With r2SCAN+rVV10, by a search for non-collinear orders, we obtain for Ag2ReI6 [R-3] a net moment μ_net with unconstrained spin directions of 0.00 μB per formula unit.